First-principles data

| Compound | Space group | Method | Result |
|---|---|---|---|
| LiLuC2O6 | R-3 | MACE-MPA-0 (machine-learned potential) | conventional cell volume (hexagonal axes) 319.6 Å³; number of formula units Z 3 |
| Cd2Sn2SbAs3 | C2 | r2SCAN+rVV10 | conventional cell volume (16 atoms) 471.7 Å³ |
| CoInSn4 | P4/mmm | r2SCAN meta-GGA | conventional cell volume 147.4 Å³; number of atoms in the cell 6; volume per atom 24.57 Å³ |
| double perovskite Ba2InSbO6 | - | HSE06 hybrid DFT | conventional cell volume (40 atoms) 566.0 Å³; volume per atom 14.15 Å³ |
| Li4Sr3Ge2As2 | Immm | r2SCAN+rVV10 | conventional cell volume (Z = 2) 487.3 Å³ |
| HfSn2O6 | P-31m | r2SCAN meta-GGA | conventional cell volume (9 atoms) 108.8 Å³; volume per atom 12.09 Å³ |
| Ru2PtAl3 | P4/mmm | mBEEF | conventional cell volume 79.67 Å³; number of formula units Z 1 |
| gamma-TiCu | - | DFT (PBEsol) | conventional cell volume (4 atoms) 55.49 Å³ |
| MoW2Pt12 | I4/m | r2SCAN meta-GGA | conventional cell volume (30 atoms) 457.8 Å³; volume per atom 15.26 Å³ |
| Y4PSb3 | Cmmm | mBEEF | conventional cell volume 447.9 Å³; number of formula units Z 2; volume per atom 27.99 Å³ |
| V3SiN | Cmcm | r2SCAN meta-GGA | conventional cell volume (20 atoms) 224.8 Å³; volume per atom 11.24 Å³ |
| Y2PdZnO6 | R-3 | WC | conventional cell volume (hexagonal axes) 349.7 Å³; number of atoms in the cell 30 |